Computed values

Formula; Symmetry; Functional; Result
Mg-Mo-Sn compound MgMoSn4; I4/mcm, tetragonal; DFT (r2SCAN); "bare Drude plasma energy 3.10 eV; lowest bare plasma energy over all polarisations 2.63 eV; energy of the lowest-lying plasmon 15.25 eV; total solar absorptance of an opaque surface 48 %; luminous transmittance T_lum for a 10 nm thin film 19 %; bandwidth of hyperbolic dispersion 0.00 eV"
titanium nickel phosphide (Ti2NiP2); P6_3/mmc, hexagonal; DFT (r2SCAN); ρλ along the worst axis 35.9 ×10⁻¹⁶ Ω m²